DFT results

1. ScNbGe in P4/nmm: r2SCAN ρ_calc 6.12 g/cm3, decomposition energy ΔEd (compound minus competing phases) -28 meV atom⁻¹, atomization energy per atom 5.50 eV per atom, electronic DOS g(EF) 0.45 per eV per atom
2. La4 O4 Se3 in Amm2: r2SCAN ρ_calc 6.10 g/cm3, decomposition energy ΔEd (compound minus competing phases) -37 meV atom⁻¹, atomization energy per atom 6.28 eV per atom; vs experiment: density = 6.18 g/cm³ (X-ray density)